crystal, symmetry, functional, r2SCAN+rVV10 work of adhesion Wad with Cu(001) [J/m^2], Cu(001) interface energy σ_int from r2SCAN+rVV10 [J/m^2], wetting ratio with the copper (001) surface calculated using r2SCAN with the rVV10 van der Waals correction
Y4HfN5, I4, r2SCAN+rVV10, 1.70, 1.74, 0.42